DFT results

Calculations on trigonal RbNaMnCl6 [P312] with r²SCAN+U+rVV10 yield a magnetic moment of 0.33 μ_B/atom.
With r2SCAN, we obtain for tetragonal PuIr2Si2 [P4/nmm] an unscreened plasma frequency of 2.45 eV, a √⟨v_F²⟩ of 2.21 ×10⁵ m/s, a ρ0λ product of 19.9 ×10⁻¹⁶ Ω m², an ωp,min of 1.71 eV, a largest principal plasma frequency of 2.74 eV and a ρλ along the most favorable axis of 16.2 ×10⁻¹⁶ Ω m².
With r2SCAN, we obtain for an orthorhombic YPt2Si(110) slab [Pnma] a surface energy γ of 1.48 J/m2.
Calculations on Sr3Zn4Sn4 [Immm] with r2SCAN yield a mean Bader basin volume V_Bader of Sr of 21.2 Å³, a mean Bader basin volume V_Bader of Zn of 23.0 Å³ and a mean Bader basin volume V_Bader of Sn of 34.2 Å³.